DFT results

CuAsTeSe (P21/m); r2SCAN+rVV10; conventional cell volume: 199.1 Å³; number of formula units Z: 2
barium tungsten oxide (BaWO4) (I41/amd); DFT (LDA); conventional cell volume: 437.5 Å³; number of atoms in the cell: 24
CdRhSi2 (P4/nmm); DFT-r2SCAN; conventional cell volume (Z = 2): 128.3 Å³; volume per atom: 16.04 Å³
Th3CoSi2 (Pnma); DFT-r2SCAN; conventional cell volume: 563.8 Å³; number of formula units Z: 4; volume per atom: 23.49 Å³
TaMoAsP (Imm2); r2SCAN-L; conventional cell volume (Z = 2): 128.6 Å³; volume per atom: 16.08 Å³
Nb7V (P2/m); DFT-PBEsol; conventional cell volume (Z = 1): 135.7 Å³; volume per atom: 16.96 Å³
ScTi (Pbcm); DFT-r2SCAN; conventional cell volume: 171.8 Å³; number of atoms in the cell: 8; volume per atom: 21.48 Å³
MgYNi2Ga2 (C2/m); DFT-r2SCAN; conventional cell volume: 199.3 Å³; number of formula units Z: 2; volume per atom: 16.60 Å³
HfTiInGa (P4mm); DFT-PBEsol; conventional cell volume: 72.10 Å³; number of formula units Z: 1
In2PSb (Pmn21); DFT-PBE; conventional cell volume: 248.6 Å³; number of formula units Z: 2
DyAuPb (F-43m); PBEsol+U; conventional cell volume: 309.5 Å³; number of atoms in the cell: 12
ZrSnS4 (P-3m1); r2SCAN+rVV10; conventional cell volume (Z = 1): 137.5 Å³